Simulation summary

cubic Cs<sub>2</sub>PuI<sub>6</sub> (Fm-3m, cubic)
functional: r2SCAN+rVV10 shifted to the HSE06 gap
long-wavelength index of refraction: 2.16
electronic dielectric constant: 4.68
n at 589 nm: 2.09
direct-transition absorption onset at α = 1 × 10⁴ cm⁻¹: 1.45 eV
calculated E<sub>onset</sub> − E<sub>g</sub>: 0.11 eV
direct-transition absorption onset at α = 10 × 10⁴ cm⁻¹: 1.75 eV